Simulation summary

Formula; Symmetry; Functional; Remark; Result
Ti5Si3Te; P21/c; r²SCAN; -; net moment per formula unit 0.00 μB
Li3Fe2SnO6; P-1; PBE+U; -; net moment per formula unit 0.00 μB
Co₂MoRu₃; P6̄m2; AM05; another spin order may be lower; magnetic moment 2.20 μB per formula unit
Ca₂NF (calcium nitride fluoride); Pnma; revTPSS; -; magnetic moment 0.00 μB per formula unit
CoCuPt; P4mm; WC; another spin order may be lower; magnetic moment per formula unit 1.90 μB
CrCsP₂Se₇; C2; PBEsol+U; other calculations of this phase find no net moment; total spin moment 3.00 μB per formula unit
ScNi4Sn; F-43m; r²SCAN; -; total spin moment per formula unit 0.00 μB
Cl₆PbTi; Pmma; rVV10; -; magnetic moment per formula unit 0.18 μB
MnFe14Rh; Cmmm; r²SCAN; -; magnetic moment 42.43 μB per formula unit
Ni13Pd2; P-1; r²SCAN; -; net moment per formula unit 10.15 μB
AgAlGe₂O₆; C2/c; r²SCAN; -; total spin moment per formula unit 0.00 μB
Se₆Ti₂V; C2/m; r²SCAN+D3(BJ); other calculations of this phase find no net moment; total spin moment per formula unit 1.38 μB